| compound | case | method | remark | result |
|---|---|---|---|---|
| crystalline HfAlN2/amorphous Al2O3, with 7 O/nm² at the interface | - | r²SCAN | a learned potential made the glass | workfunction of the detached gate metal 5.831 eV |
| SnAs | (100) film, about 8 Å thick, with Pb for the outermost Sn | LDA | - | E_vac − EF 4.4 eV |